formula & space group & case & functional & remark & result \\
\hline
monoclinic lanthanum oxyorthosilicate & - & neutral vacant oxygen site, Wyckoff 4e, x = 0.41, y = 0.74, z = 0.05, oxygen-rich growth conditions & r2SCAN meta-GGA & - & formation energy before geometry optimization 6.10 eV; change in net magnetisation 0.0 μB \\
ZnBe$_{2}$Se$_{3}$ & Cc, no. 9 & neutral vacant beryllium site, 4a site (-0.0, 0.42, 0.0), Be-rich conditions & r2SCAN meta-GGA & - & formation energy before geometry optimization 3.98 eV \\
WMo$_{3}$ & R$\bar{3}$m, no. 166 & neutral vacant tungsten site, W-rich chemical potentials & r2SCAN meta-GGA & - & formation energy before geometry optimization 3.41 eV; change in net magnetisation 0.0 μB \\
Sc7BCl12 & R3 & neutral Cl vacancy, site 9b at 0.05 0.18 0.85, Cl-rich & r2SCAN meta-GGA & - & formation energy before geometry optimization 4.42 eV; change in net magnetisation 1 μB \\
BaFe2As2 & I4/mmm & neutral Ba vacancy, Ba-rich & r2SCAN meta-GGA & - & formation energy before geometry optimization 3.57 eV; change in net magnetisation 0.0 μB \\
Y$_{2}$Rh$_{3}$Sn$_{5}$ & Cmc2$_{1}$, no. 36 & neutral vacant rhodium site, 4a site (0, 0.11, 0.74), Rh-rich conditions & r2SCAN meta-GGA & - & formation energy before geometry optimization 1.81 eV; change in net magnetisation 0.0 μB \\
La$_{4}$Ga$_{2}$O$_{9}$ cuspidine & - & neutral vacant lanthanum site, Wyckoff 4e, x = 0.17, y = 0.62, z = 0.57, lanthanum-rich growth conditions & r2SCAN meta-GGA & - & formation energy before geometry optimization 15.52 eV; change in net magnetisation 1 μB \\
YRh4B4 & P42/nmc & neutral B vacancy, B-rich & r2SCAN meta-GGA & - & formation energy before geometry optimization 1.10 eV; change in net magnetisation 0.0 μB \\
CaGaN & P4/nmm, no. 129 & neutral vacant calcium site, Ca-rich chemical potentials & r2SCAN meta-GGA & - & formation energy before geometry optimization 6.35 eV \\
HfZrAu2 & P4mm & neutral Zr vacancy, Zr-rich & r2SCAN meta-GGA & ends as Au on Zr's site beside a vacancy of Au & formation energy before geometry optimization 3.98 eV; change in net magnetisation 0.0 μB \\
C2H6ClCuN7 & P21/c & neutral H vacancy, site 4e at 0.4 0.7 0.93, H-rich & r²SCAN+rVV10 & - & formation energy before geometry optimization 2.45 eV; change in net magnetisation 1 μB \\
Y$_{2}$B$_{3}$C$_{2}$ & Cmmm, no. 65 & neutral vacant yttrium site, Y-rich chemical potentials & r2SCAN meta-GGA & - & formation energy before geometry optimization 4.78 eV \\
V6O13 & C2/m & neutral V vacancy, site 4i at 0.15 0 0.0, V-rich & r²SCAN+U & - & formation energy before geometry optimization 9.64 eV; change in net magnetisation -5 μB \\
YCuIn & P$\bar{6}$2m, no. 189 & neutral vacant indium site, In-rich chemical potentials & r2SCAN meta-GGA & ends as Cu on In's site beside a vacancy of Cu & formation energy before geometry optimization 2.57 eV; change in net magnetisation 0.0 μB \\
AgCuIn2S4 & I-4 & neutral Cu vacancy, Cu-rich & r2SCAN meta-GGA & - & formation energy before geometry optimization 0.95 eV \\
silver(II) fluorosulfate & P2$_{1}$/c, no. 14 & neutral vacant oxygen site, Wyckoff 4e, x = 0.15, y = 0.12, z = 0.91, oxygen-rich growth conditions & r2SCAN meta-GGA & - & formation energy before geometry optimization 2.46 eV; change in net magnetisation -2 μB \\
Th$_{3}$Au$_{3}$Pb$_{4}$ & I$\bar{4}$3d, no. 220 & neutral vacant gold site, Au-rich chemical potentials & r2SCAN meta-GGA & - & formation energy before geometry optimization 1.78 eV \\
BaTi2O5 & C2 & neutral O vacancy, site 4c at 0.04 0.02 0.71, O-rich & r2SCAN meta-GGA & - & formation energy before geometry optimization 6.06 eV \\
ThMoB$_{4}$ & Cmmm, no. 65 & neutral vacant molybdenum site, Mo-rich chemical potentials & r2SCAN meta-GGA & - & formation energy before geometry optimization 2.66 eV; change in net magnetisation -2.5 μB \\
Rh$_{8}$Zn$_{5}$B$_{4}$ & Cmmm, no. 65 & neutral vacant boron site, B-rich chemical potentials & r2SCAN meta-GGA & - & formation energy before geometry optimization 1.20 eV; change in net magnetisation 0.0 μB \\
half-Heusler titanium nickel tin & F$\bar{4}$3m, no. 216 & neutral vacant titanium site, Ti-rich chemical potentials & r2SCAN meta-GGA & - & formation energy before geometry optimization 4.23 eV; change in net magnetisation 2 μB \\
Y$_{4}$MnOSe$_{6}$ & P6$_{3}$mc, no. 186 & neutral vacant selenium site, Se-rich growth conditions, 6c site at fractional coordinates (0.13, 0.87, 0.06) & r2SCAN meta-GGA & - & formation energy before geometry optimization 4.02 eV; change in net magnetisation 0.0 μB \\
Y$_{3}$RuSi$_{3}$ & C2/m, no. 12 & neutral vacant yttrium site, 4i site at (0.1, 0, 0.92), Y-rich conditions & r2SCAN meta-GGA & - & formation energy before geometry optimization 3.46 eV; change in net magnetisation 0.3 μB \\
Li3FeN2 & Ibam & neutral N vacancy, N-rich & r2SCAN meta-GGA & - & formation energy before geometry optimization 3.41 eV; change in net magnetisation 1 μB \\